Task: estimate the r2SCAN result for monoclinic MnSc2Se4 (C2/m, No. 12) (at T = 300 K).
Answer: lattice thermal conductivity along the a axis 2.1 W/(m K), lattice contribution to the b-axis thermal conductivity 3.9 W/(m K) and κ_lat (c axis) 2.7 W/(m K)